- BaY5Zn6 (Cmmm): r2SCAN E_hull 85 meV per atom, cohesive energy per atom 2.91 eV per atom, density of states at the Fermi level 0.72 per eV per atom, γ_band 20.5 mJ/(mol K²), density 5.59 g/cm^3